Calculations on rhombohedral thulium aluminum borate (space group R32, no. 155) (evaluated at temperature T = 600 K) with DFT (r2SCAN) yield a cubic force at classical thermal amplitudes (% of harmonic) of 16, a percentage of the inverse lifetime of heat-carrying phonons due to four-phonon collisions of 11 and an off-diagonal contribution to lattice thermal conductivity in percent of 22.